Computed values

wurtzite BeTe, Sb at the Te position, under the most favorable growth conditions for the defect
functional: r2SCAN with HSE06 band edges
formation energy with the Fermi level at midgap: 0.19 eV

tetragonal Fe<sub>3</sub>MgCa<sub>4</sub>O<sub>8</sub> [P-4]
functional: r2SCAN+U
magnetic moment per atom: 0.25 Bohr magnetons per atom

orthorhombic In<sub>3</sub>CsF<sub>10</sub> [Pmma]
functional: r²SCAN
C<sub>44</sub>: 30.9 GPa
C<sub>55</sub>: 20.7 GPa
C<sub>66</sub>: 15.3 GPa

tetragonal GeSe<sub>2</sub> [P4<sub>2</sub>/nmc]
functional: r²SCAN
ΔE<sub>f</sub>: -0.27 eV per atom
lab value: GeSe2 (phase not stated): formation enthalpy -90 kJ/mol (298 K)

CeY2N3 [P-3m1]
functional: HSE
computed VBM–CBM gap: 0.00 eV

monoclinic BiCa<sub>2</sub>SbO<sub>6</sub> [P2<sub>1</sub>/c], temperature: 600, bands: hse06, doping: 21
functional: Boltzmann transport with scattering in proportion to the density of states (r2SCAN's bands fitted to HSE06's, with spin-orbit coupling)
Seebeck coefficient at 600 K and an electron concentration of 10²¹ cm⁻³ with a scattering rate proportional to the density of states: -13 uV/K
thermopower at 600 K for hole doping of 10²¹ cm⁻³ in the DOS scattering model: 79 uV/K

Zn2InGa2 [P4/mbm]
functional: r²SCAN
electronic density of states at the Fermi level N(E<sub>F</sub>): 0.39 per eV per atom

tetragonal PtPdB<sub>2</sub> [I-4m2], at p = 4.5 GPa
functional: PET-MAD-S 1.6 (machine-learned potential)
mean atomic volume: 13.3 A^3/atom

tetragonal In<sub>5</sub>CuTe<sub>8</sub> [P-42m]
functional: r2SCAN+rVV10 and r2SCAN
electron Fröhlich coupling constant: 0.215
electron-polaron binding energy E<sub>b</sub>: 3.9 meV
m*<sub>pol</sub> (electron): 0.11 m₀
dimensionless Fröhlich hole–phonon coupling constant: 0.474
hole polaron binding energy: 8.6 meV
polaron mass for holes: 0.51 m₀

rhombohedral SnHfNi<sub>2</sub>O<sub>6</sub> [R3], at 300 kelvin
functional: r2SCAN+U
Λ<sub>median</sub> of heat-carrying phonons: 140 nm
κ-weighted median phonon speed: 3.2 km/s
median relaxation time of heat-carrying phonons: 29 ps

orthorhombic Hg<sub>2</sub>MgSe<sub>2</sub>S [Cmc2<sub>1</sub>], conduction-band electrons
functional: HSE06 + SOC
max. power factor/τ (T = 300 K): 1.4 ×10¹⁰ W/(m K² s)
max. power factor/τ (T = 600 K): 3.8 ×10¹⁰ W/(m K² s)
max. power factor/τ (T = 900 K): 6.8 ×10¹⁰ W/(m K² s)

Ca3NiAl3Si2 [P-62m], (10-10) surface, 5.9 Å film
functional: GGA-PBEsol
electronic DOS in a window of about ±0.2 eV centered on the Fermi energy: 1.101 states/eV per atom

orthorhombic ZnY<sub>2</sub>Se [Cmcm]
functional: r²SCAN
mean atomic volume: 23.8 A^3/atom

monoclinic Cu<sub>2</sub>KP<sub>2</sub>S<sub>6</sub> [C2/m]
functional: r2SCAN+rVV10
formation energy relative to the convex hull: 73 meV atom⁻¹
cohesive energy of the solid: 3.65 eV per atom
crystal density: 2.69 g/cm3

trigonal CaSiSeO<sub>6</sub> [P312], using the CaGeSeO<sub>6</sub> cell parameters
functional: r²SCAN
softest optical mode frequency at q = 0 (negative if unstable): 177.5 cm^-1
mean clamped-ion dielectric constant: 3.379
directionally averaged long-wavelength refractive index: 1.838
refractive index difference n<sub>e</sub> − n<sub>o</sub>: -0.198

rhombohedral Bi<sub>2</sub>SrLi<sub>4</sub> [R-3m]
functional: r²SCAN
mean on-site force constant Φ<sub>ii</sub> of Li: 34 N/m
mean on-site force constant Φ<sub>ii</sub> of Sr: 50 N/m
mean on-site force constant Φ<sub>ii</sub> of Bi: 69 N/m

beta-Ga<sub>2</sub>O<sub>3</sub> [C2/m], Y at the Ga position, 4i site at (0.34, 0, 0.19), under the growth conditions most favorable for the defect
functional: r2SCAN with HSE06 band edges
defect formation energy ΔH<sub>D</sub>,q (q = 0, E<sub>F</sub> = E<sub>V</sub>): 1.39 eV

TiW2CN2 [Cm]
functional: GGA-PBEsol
softest optical mode frequency at q = 0 (negative if unstable): 196.1 cm^-1

HfNbSe4 [P63/mmc]
functional: r2SCAN+rVV10
mean atomic volume: 23.6 A^3/atom

monoclinic GaLiBr<sub>4</sub> [P2<sub>1</sub>/c]
functional: r2SCAN + SOC
spin-splitting energy ΔE (VB): 0.00 meV
coefficient α of the SOC-induced valence-band spin splitting: 0.00 eV Å
spin splitting of the conduction band: 0.00 meV
conduction-band spin-splitting coefficient α: 0.00 eV Å

orthorhombic AuSbO<sub>4</sub> [Cmmm]
functional: r2SCAN+rVV10
closest Sb–O contact distance: 1.98 angstrom
closest Au–O contact distance: 1.99 angstrom

monoclinic Nb<sub>5</sub>TiC<sub>6</sub> [C2/m]
functional: r²SCAN
ε<sub>1</sub> at 633 nm: 0.66
imaginary part of the dielectric function at 633 nm: 9.8

trigonal Fe<sub>2</sub>O [P-3m1]
functional: r²SCAN
mean atomic volume: 10.5 A^3/atom

In2S3 [I41/amd], O on S's site, site 16h at 0 0.01 0.08, in the growth that favours it most
functional: r2SCAN with HSE06 band edges
formation energy with the Fermi level at midgap: 0.60 eV